Calculated properties

We ran r2SCAN+DMFT at 600 K with no U on the anions on HoNiO3 in Pnma (double counting: following, bands: r2scan, kelvin: 600) (remark: 4f levels left out) and found that its proportion of states on the magnetic ions at the poorer edge of the DMFT band gap, defined as 0 if the gap is absent or set by a broad band is 0.00 %.
We ran PBEsol+DMFT at 600 K on spinel CoCr2O4 in Fd-3m and found that its proportion of states on the magnetic ions at the poorer edge of the DMFT band gap, defined as 0 if the gap is absent or set by a broad band is 68 %.
We ran PBEsol+DMFT at 600 K with a fixed double counting on Hg₄NiPd₅ in No. 123 (double counting: fixed, bands: pbesol, kelvin: 600) and found that its proportion of states on the magnetic ions at the poorer edge of the DMFT band gap, defined as 0 if the gap is absent or set by a broad band is 0.00 %.
When As₂HfTi₃ in No. 107 is calculated with r2SCAN+DMFT at 600 K with a fixed double counting, the proportion of states on the magnetic ions at the poorer edge of the DMFT band gap, defined as 0 if the gap is absent or set by a broad band is 0.00 %.
We ran PBEsol+DMFT at 600 K with a fixed double counting on Ge₃Nb₅ in No. 140 and found that its proportion of states on the magnetic ions at the poorer edge of the DMFT band gap, defined as 0 if the gap is absent or set by a broad band is 0.00 %.
We ran r2SCAN+DMFT at 600 K with a fixed double counting on Fe₂Ge₃ in No. 167 and found that its proportion of states on the magnetic ions at the poorer edge of the DMFT band gap, defined as 0 if the gap is absent or set by a broad band is 0.00 %.
When LuMnSi in No. 62 is calculated with PBEsol+DMFT at 600 K with a fixed double counting, the proportion of states on the magnetic ions at the poorer edge of the DMFT band gap, defined as 0 if the gap is absent or set by a broad band is 0.00 %.
We ran PBEsol+DMFT at 600 K on Al₂S₆V₃ in No. 163 (double counting: following, bands: pbesol, kelvin: 600) and found that its proportion of states on the magnetic ions at the poorer edge of the DMFT band gap, defined as 0 if the gap is absent or set by a broad band is 70 %.
We ran r2SCAN+DMFT at 600 K with a fixed double counting on In₂Te₄V in No. 164 and found that its proportion of states on the magnetic ions at the poorer edge of the DMFT band gap, defined as 0 if the gap is absent or set by a broad band is 16 %.
We ran PBEsol+DMFT at 600 K with a fixed double counting on Co₂ScSn in No. 123 (double counting: fixed, bands: pbesol, kelvin: 600) and found that its proportion of states on the magnetic ions at the poorer edge of the DMFT band gap, defined as 0 if the gap is absent or set by a broad band is 0.00 %.
When CaVN2 in R-3m is calculated with PBEsol+DMFT at 600 K, the proportion of states on the magnetic ions at the poorer edge of the DMFT band gap, defined as 0 if the gap is absent or set by a broad band is 0.00 %.
When CuGd₃O₆ in No. 2 (double counting: following, bands: r2scan, kelvin: 600) is calculated with r2SCAN+DMFT at 600 K with no U on the anions, the proportion of states on the magnetic ions at the poorer edge of the DMFT band gap, defined as 0 if the gap is absent or set by a broad band is 0.00 %.
When Fe2SiO4 in Pnma (u: 10.0, double counting: following, bands: pbesol, kelvin: 600) is calculated with PBEsol+DMFT at 600 K with U = 10 eV, the proportion of states on the magnetic ions at the poorer edge of the DMFT band gap, defined as 0 if the gap is absent or set by a broad band is 0.00 %.
When 1T-NbTe₂ in No. 164 is calculated with r2SCAN+DMFT at 600 K with a fixed double counting, the proportion of states on the magnetic ions at the poorer edge of the DMFT band gap, defined as 0 if the gap is absent or set by a broad band is 0.00 %.
When Mn₃Os₅ in No. 65 (double counting: fixed, bands: pbesol, kelvin: 600) is calculated with PBEsol+DMFT at 600 K with a fixed double counting, the proportion of states on the magnetic ions at the poorer edge of the DMFT band gap, defined as 0 if the gap is absent or set by a broad band is 0.00 %.
We ran r2SCAN+DMFT at 600 K with a fixed double counting on Fe₅GdSc₄ in No. 83 (double counting: fixed, bands: r2scan, kelvin: 600) and found that its proportion of states on the magnetic ions at the poorer edge of the DMFT band gap, defined as 0 if the gap is absent or set by a broad band is 0.00 %.
We ran r2SCAN+DMFT at 600 K with a fixed double counting on Sr2FeCo2NiP4 in P-4m2 (double counting: fixed, bands: r2scan, kelvin: 600) and found that its proportion of states on the magnetic ions at the poorer edge of the DMFT band gap, defined as 0 if the gap is absent or set by a broad band is 0.00 %.
We ran r2SCAN+DMFT at 600 K with a fixed double counting on MnFe7 in Im-3m and found that its proportion of states on the magnetic ions at the poorer edge of the DMFT band gap, defined as 0 if the gap is absent or set by a broad band is 0.00 %.
When AlFe₆Ge in No. 123 (double counting: fixed, bands: pbesol, kelvin: 600) is calculated with PBEsol+DMFT at 600 K with a fixed double counting, the proportion of states on the magnetic ions at the poorer edge of the DMFT band gap, defined as 0 if the gap is absent or set by a broad band is 0.00 % and the DMFT average long-lived local moment per Fe atom is 1.53 Bohr magnetons.
We ran PBEsol+DMFT at 600 K on Cu₃Mn₄O₁₂Sr in No. 204 and found that its proportion of states on the magnetic ions at the poorer edge of the DMFT band gap, defined as 0 if the gap is absent or set by a broad band is 17 %.
We ran PBEsol+DMFT at 600 K with a fixed double counting on Co₇Ni in No. 225 (double counting: fixed, bands: pbesol, kelvin: 600) and found that its proportion of states on the magnetic ions at the poorer edge of the DMFT band gap, defined as 0 if the gap is absent or set by a broad band is 0.00 %.
When AlB₂Fe₂ MAB phase (double counting: fixed, bands: r2scan, kelvin: 600) is calculated with r2SCAN+DMFT at 600 K with a fixed double counting, the proportion of states on the magnetic ions at the poorer edge of the DMFT band gap, defined as 0 if the gap is absent or set by a broad band is 0.00 %.
When Mg₂O₄Ru in No. 91 (u: 6.0, double counting: following, bands: r2scan, kelvin: 600) is calculated with r2SCAN+DMFT at 600 K with U = 6 eV, the proportion of states on the magnetic ions at the poorer edge of the DMFT band gap, defined as 0 if the gap is absent or set by a broad band is 0.00 %.
We ran r2SCAN+DMFT at 600 K with U = 6.4 eV and a fixed double counting on C₂Mn₄Mo in No. 15 (u: 6.4, double counting: fixed, bands: r2scan, kelvin: 600) and found that its proportion of states on the magnetic ions at the poorer edge of the DMFT band gap, defined as 0 if the gap is absent or set by a broad band is 0.00 %.